Simulation summary

Crystal  Space group  System  Functional  Remark  Result
monoclinic AsSe3Sr  No. 14  -  r²SCAN+rVV10  -  calculated least direct gap 1.89 eV
tetragonal C2CuRb  No. 131  -  optB88-vdW  -  calculated widest gap near the Fermi level 1.925 eV; calculated gap between filled and empty levels 1.925 eV
ZnTe  F-43m  vacancy of Zn next to a vacancy of Zn  HSE06 hybrid DFT  the host may rearrange around v_Zn–v_Zn(0); v_Zn–v_Zn can rearrange into a lower defect  binding energy (positive if they attract) (v_Zn(0) + v_Zn(0) → v_Zn–v_Zn(0)) 1.07 eV
hexagonal Ga3La3Pd2Rh  No. 189  -  LAK  doubtful: it includes the strain energy of another functional's geometry  formation energy -0.83 eV per atom